{"compound": "HfSi₃O₈", "space_group": "#5", "method": "MACE-MPA-0+D3(BJ) (machine-learned potential)", "cell volume [Å³]": 398.9, "number of formula units Z": 2, "volume per atom [Å³]": 16.62}
{"compound": "MoFeSr₃O₇", "space_group": "#107", "method": "PBE", "remark": "doubtful", "cell volume [Å³]": 323.3, "number of formula units Z": 2}
{"compound": "InAl2P2Sb", "space_group": "Imm2", "method": "PET-OMat-S+D3(BJ) (machine-learned potential)", "unit cell volume [Å³]": 291.9, "number of formula units Z": 2}
{"compound": "MoRh3Zn2", "space_group": "P4/mmm", "method": "r2SCAN", "volume of the unit cell [Å³]": 82.26, "number of formula units Z": 1}
{"compound": "K2Ba3F8", "space_group": "P-3m1", "method": "r²SCAN+rVV10", "volume of the unit cell (13 atoms) [Å³]": 264.7}
{"compound": "HfBiLaO₆", "space_group": "#149", "method": "r2SCAN", "unit cell volume [Å³]": 136.3, "number of atoms in the cell": 9, "volume per atom [Å³]": 15.14}
{"compound": "HfLi₂K₂Te₄", "space_group": "#12", "method": "PET-OMAD-S+D3(BJ) (machine-learned potential)", "unit cell volume (Z = 2) [Å³]": 485.3, "volume per atom [Å³]": 26.96}
{"compound": "AlN", "space_group": "#216", "method": "PBEsol", "unit cell volume (Z = 4) [Å³]": 83.82, "volume per atom [Å³]": 10.48}